compound	space group	case	method	remark	result
a-ZnO-Ga2O3-SnO2 (21.4 mol% SnO2 and 19 mol% Ga2O3, balance ZnO)	-	-	r²SCAN+rVV10	a learned potential made the glass	mass density (ρ) 5.744 g/cm3; Young's modulus (Y) 110 GPa; mean cation coordination number 4.65; mean bond distance 1.977 Å; formation energy -1.76 eV/atom
CsKTe	R-3m, No. 166	-	r2SCAN meta-GGA	-	calculated density 3.147 g/cm3; avg. NN distance rNN 3.591 Å; lattice parameter a 6.017 Å; c lattice constant 30.26 Å; average nearest-neighbor distance at the 8-coordinate Te site 3.720 Å
Mg61Ni7Ta32 amorphous alloy	-	-	r2SCAN meta-GGA	a learned potential made the glass; the alloy has partly unmixed; some cells are partly ordered	mass density (ρ) 6.31 g/cm3
ScAlP2	P3m1, No. 156	-	r²SCAN+rVV10	-	calculated density 2.84 g/cm3; decomposition energy (negative if stable) 27 meV per atom; cohesive energy per atom 4.95 eV/atom; total density of states (TDOS) at EF 0.09 per eV per atom
CaZn2Ge2	I4/mmm, No. 139	-	r2SCAN meta-GGA	-	calculated density 5.48 g/cm3; decomposition energy (negative if stable) 22 meV per atom; cohesive energy per atom 2.92 eV/atom; total density of states (TDOS) at EF 0.21 per eV per atom
CaCu5	P6/mmm, No. 191	-	r2SCAN meta-GGA	-	calculated density 6.72 g/cm3; decomposition energy (negative if stable) -30 meV per atom; cohesive energy per atom 3.71 eV/atom; total density of states (TDOS) at EF 0.38 per eV per atom
Y3ThN4	Cmmm	-	r2SCAN meta-GGA	-	calculated density 7.48 g/cm3; decomposition energy (negative if stable) 13 meV per atom; cohesive energy per atom 6.58 eV/atom; total density of states (TDOS) at EF 0.17 per eV per atom
TiNb2Te4Se2	R3m, No. 160	-	r²SCAN+rVV10	-	calculated density 6.46 g/cm3
a-La2O3-Ta2O5 (30 mol% Ta2O5, balance La2O3)	-	-	r²SCAN+rVV10	a learned potential made the glass	mass density (ρ) 7.01 g/cm3
a-As11Ge31Sb16Se42	-	-	r²SCAN+rVV10	a learned potential made the glass	mass density (ρ) 4.96 g/cm3
Fe7Ni2	P-3m1, No. 164	-	GGA-PBEsol	-	calculated density 8.455 g/cm3; avg. NN distance rNN 2.419 Å; lattice parameter a 3.981 Å; c lattice constant 7.274 Å; average nearest-neighbor distance at the 8-coordinate Ni site 2.436 Å
LiSc2Ni2CuSn2	R3m, No. 160	-	r2SCAN meta-GGA	-	calculated density 6.88 g/cm3; decomposition energy (negative if stable) 41 meV per atom; cohesive energy per atom 4.20 eV/atom; total density of states (TDOS) at EF 0.22 per eV per atom
amorphous Fe74B18Co5Nb2Cu1	-	-	r2SCAN meta-GGA	a learned potential made the glass; some cells are partly ordered	mass density (ρ) 7.50 g/cm3
Sc2Nb2AlC2Br	P6_3/mmc, No. 194	-	r2SCAN meta-GGA	-	calculated density 5.44 g/cm3; decomposition energy (negative if stable) 80 meV per atom; cohesive energy per atom 5.98 eV/atom; total density of states (TDOS) at EF 0.23 per eV per atom
amorphous Zn56In24Si20 oxide	-	-	r²SCAN+rVV10	a learned potential made the glass	mass density (ρ) 5.19 g/cm3
Y4Ni3FeO12	P-1, No. 2	-	r²SCAN+U	-	calculated density 5.98 g/cm3
BaMgTaN3	P2_1/c, No. 14	treated as non-magnetic	r2SCAN meta-GGA	-	calculated density 6.47 g/cm3; cohesive energy per atom 5.63 eV/atom
Re2Fe3Si8	I4_1/a, No. 88	-	r2SCAN meta-GGA	-	calculated density 7.71 g/cm3; decomposition energy (negative if stable) 86 meV per atom; cohesive energy per atom 5.36 eV/atom
C36 TiCo2	P6_3/mmc, No. 194	-	r2SCAN meta-GGA	-	calculated density 7.37 g/cm3
EuBi11O11(SO3)6F	P1, No. 1	-	r2SCAN meta-GGA	-	calculated density 7.53 g/cm3; decomposition energy (negative if stable) 106 meV per atom; cohesive energy per atom 4.12 eV/atom
Co3Zn5	Cmmm, No. 65	-	r2SCAN meta-GGA	-	calculated density 8.37 g/cm3; decomposition energy (negative if stable) 65 meV per atom; cohesive energy per atom 2.70 eV/atom; total density of states (TDOS) at EF 0.29 per eV per atom
Cu8Cd3ZrSn4Te8Se8	Imm2, No. 44	-	r²SCAN+rVV10	-	calculated density 5.87 g/cm3; decomposition energy (negative if stable) 108 meV per atom; cohesive energy per atom 3.41 eV/atom; total density of states (TDOS) at EF 0.22 per eV per atom
Ir2Au	P-3m1, No. 164	-	r2SCAN meta-GGA	-	calculated density 21.12 g/cm3; decomposition energy (negative if stable) 231 meV per atom; cohesive energy per atom 5.66 eV/atom; total density of states (TDOS) at EF 0.78 per eV per atom
BePO2N	Cc, No. 9	-	r2SCAN meta-GGA	-	calculated density 2.81 g/cm3; decomposition energy (negative if stable) -24 meV per atom; cohesive energy per atom 5.60 eV/atom
Bi2OI4	P-1, No. 2	-	r²SCAN+rVV10	-	calculated density 6.02 g/cm3; decomposition energy (negative if stable) 109 meV per atom; cohesive energy per atom 2.62 eV/atom
Ba3MgAu5	Pmmn, No. 59	-	r2SCAN meta-GGA	-	calculated density 9.03 g/cm3; decomposition energy (negative if stable) 6 meV per atom; cohesive energy per atom 3.54 eV/atom; total density of states (TDOS) at EF 0.43 per eV per atom
Hf3VN	C2/m	-	r2SCAN meta-GGA	-	calculated density 11.76 g/cm3; avg. NN distance rNN 2.118 Å; lattice parameter a 6.981 Å; b 9.823 Å; c lattice constant 5.971 Å; angle between the a and c axes of the conventional cell 124.1 degrees
Ti13Mn5Cu6O4	Cm, No. 8	-	r2SCAN meta-GGA	-	calculated density 6.13 g/cm3; decomposition energy (negative if stable) 8 meV per atom; cohesive energy per atom 4.93 eV/atom; total density of states (TDOS) at EF 0.53 per eV per atom
Bi2HgZr4N3	P-3m1, No. 164	-	r2SCAN meta-GGA	-	calculated density 9.11 g/cm3; cohesive energy per atom 5.43 eV/atom; total density of states (TDOS) at EF 0.32 per eV per atom
PbCd16Be7O24	P1, No. 1	treated as non-magnetic	r²SCANh	-	calculated density 6.73 g/cm3
BaBi2O6	P-31m	-	GGA-PBEsol	-	calculated density 6.94 g/cm3; decomposition energy (negative if stable) -2 meV per atom
a-Ge0.54Si0.26Ti0.2O2	-	-	r²SCAN+rVV10	a learned potential made the glass	mass density (ρ) 3.254 g/cm3; Young's modulus (Y) 53.622 GPa; mean cation coordination number 4.185; mean bond distance 1.740 Å; formation energy -2.328 eV/atom